According to r2SCAN+rVV10, a neutral P vacancy in TaPNCl7 (space group P21/c) (P-rich) has a unrelaxed formation energy of 10.69 eV and a change of net moment of 1 μB. At the r2SCAN level, a neutral Y vacancy in Ba3YIr2O9 (space group P63/mmc) (Y-rich) shows a unrelaxed formation energy of 10.79 eV and a change of net moment of 0.9 μB. According to r2SCAN, a Vac_Ta^× center in Ta6S (space group P-1) (site 2i at 0.0 0.37 0.29, Ta-rich) has a unrelaxed formation energy of 3.25 eV and a change of net moment of 0.0 μB. At the r2SCAN level, a neutral Sm vacancy in SmMoO4Cl (space group C2/m) (Sm-rich) shows a unrelaxed formation energy of 15.93 eV. According to r2SCAN, a neutral Mg vacancy in MgAg2Zn (space group Fm-3m) (Mg-rich) has a unrelaxed formation energy of 1.42 eV and a change of net moment of 0.0 μB. According to r2SCAN+U, a Va_O^× center in B-phase vanadium dioxide (site 4i at 0.13 0 0.51, O-rich) has a unrelaxed formation energy of 4.67 eV and a change of net moment of 2 μB. At the r2SCAN level, a neutral Ta vacancy in Ta3Zn2N (space group P4132) (Ta-rich) shows a unrelaxed formation energy of 3.27 eV and a change of net moment of 0.0 μB. At the r2SCAN level, a Vac_Ga^× center in Co6GaAl5 (space group Cmmm) (Ga-rich) (remark: ends as Co on Ga's site beside a vacancy of Co) shows a unrelaxed formation energy of 3.09 eV and a change of net moment of 2 μB.